Calculated properties

[r²SCAN] BaBAsO5 [P3121]: mass per unit volume = 4.57 g/cc, energy relative to competing phases = -22 meV/atom, cohesion energy = 5.56 eV atom⁻¹
[r²SCAN + spin-orbit coupling] Y2SnSe4 (yttrium tin selenide) [C2/m, No. 12] (remark: The undoped crystal's own electrons and holes change the coefficient by 10 μV/K or more up to 10¹⁸ per cm³ at 900 K, and the second set's often at heavier doping and lower temperature too. Those values hang on the gap, and on giving electrons and holes the same relaxation time. r2SCAN usually makes a gap too narrow. HSE06 gives these bands a gap of 1.20 eV): intrinsic σ/τ at 600 K = 0.00099 ×10¹⁸ per Ω m s, intrinsic σ/τ at 900 K = 0.035 ×10¹⁸ per Ω m s
[r²SCAN] intermetallic Li4RuPdGa2 [P-4m2, No. 115]: Ru 4d orbital occupancy per atom = 7.7, DOS-weighted average of E − EF over occupied Ru 4d states = -1.75 eV, Pd 4d orbital occupancy per atom = 9.5, DOS-weighted average of E − EF over occupied Pd 4d states = -3.17 eV, Ga 4s orbital occupancy per atom = 1.3, DOS-weighted average of E − EF over occupied Ga 4s states = -6.66 eV
[DFT-LDA] Mn2FeSi (manganese iron silicide) [F-43m, No. 216], in the unit cell of Mn2FeGe (remark: doubtful): calculated electronic band gap = 0.0 eV
[the Boltzmann equation for a metal (on r²SCAN's electron-phonon coupling, with PBEsol's spin-orbit correction)] rock-salt scandium antimonide: electron mean free path λ at 300 K (r2SCAN, with any SOC correction) = 28.2 nm, phonon-limited electrical resistivity at 300 K (r2SCAN, including any spin-orbit correction) = 17.91 μΩ-cm, r2SCAN resistivity of a square wire of width 8 nm at 300 K, including any spin-orbit correction = 65.5 μΩ-cm, electron mean free time in the Drude model at 300 K = 41.0 fs, resistivity anisotropy ρ_max/ρ_min (r2SCAN, with any spin-orbit correction) = 1.00, phonon-limited resistivity at 300 K along the most conductive direction (r2SCAN, with any spin-orbit correction) = 17.91 μΩ-cm
[r²SCAN] AsLaS [Pnma, No. 62]: elastic modulus c44 = 67.5 GPa, elastic modulus c55 = 38.0 GPa, elastic modulus c66 = 39.7 GPa
[HSE] intermetallic Mg4IrNiIn2 [P-6m2, No. 187], in the unit cell of Mg4IrPtIn2: density of electronic states g(E) within roughly 0.2 eV on either side of the Fermi level = 0.461 states/eV per atom, GH = 26.48 GPa, Young's modulus (Voigt–Reuss–Hill average) = 70.68 GPa, elastic stiffness coefficient c11 = 125.3 GPa, elastic stiffness coefficient c12 = 79.37 GPa, elastic stiffness coefficient c13 = 33.33 GPa
[r²SCAN] intermetallic LaZn4 [Cmcm, No. 63]: mass per unit volume = 6.96 g/cc, energy relative to competing phases = -15 meV/atom, cohesion energy = 2.33 eV atom⁻¹, D(EF) = 0.51 per eV per atom
[GGA-PBEsol] L12 NbRh3: formation enthalpy = -0.5 eV atom⁻¹
[r²SCAN] TiRh4Zn2Si (titanium rhodium zinc silicide) [P4/mmm, No. 123]: formation enthalpy = -0.8 eV atom⁻¹
[HSE06+BSE] Sr2HfZrF12 (strontium hafnium zirconium fluoride) [C222, No. 21]: binding energy of the first direct exciton = 2.504 eV, spectral position of the lowest-energy bright exciton = 6.804 eV, real part of the complex refractive index at 589 nm with excitonic effects = 1.607
[r²SCAN] MnFeGe (manganese iron germanide) [Pmmn, No. 59], (001) slab, outermost layer Mn, subsurface Ge: Δz of surface Mn (positive away from the slab center) = -0.14 Å